Calculated properties

* InCr8Ta3 (#156): r2SCAN Ta 5d partial density of states at the Fermi level per eV per Ta atom 0.30, Cr 3d partial density of states at the Fermi level per eV per Cr atom 0.64, In 5s partial density of states at the Fermi level per eV per In atom 0.018, In 5p partial density of states at the Fermi level per eV per In atom 0.064
* Y3Ag3Zn2 (P-62m): r2SCAN Y 4d partial density of states at the Fermi level per eV per Y atom 1.66, Ag 4d partial density of states at the Fermi level per eV per Ag atom 0.052, Zn 3d partial density of states at the Fermi level per eV per Zn atom 0.020